Computed values

Zr2N2Se in P63/mmc
functional: AMSET without the carriers' screening of phonons (r2SCAN's bands fitted to HSE06's, with spin-orbit coupling)
relative contribution of polar optical phonons to hole scattering in the pure crystal at 600 K: 97 %
ratio of the maximum p-type power factor along the best axis to the worst-axis power factor at the same carrier concentration (AMSET, 600 K): 13.3
(S²σ)_max for hole doping along the highest-PF axis (AMSET, T = 600 K): 12.2 μW/(cm K²)
AMSET electrical conductivity at 600 K for a hole concentration of 10¹⁹ cm⁻³: 40 S/cm
AMSET-calculated mobility at 600 K for a hole concentration of 10¹⁹ cm⁻³: 25 cm² V⁻¹ s⁻¹